We ran the study of a defect (r2SCAN, along one configuration coordinate) on Si-site vanadium in rankinite (tricalcium disilicate) and found that its full width at half maximum of the defect emission at 300 K is 0.82 eV and its Huang–Rhys parameter S of the defect center is 17.1.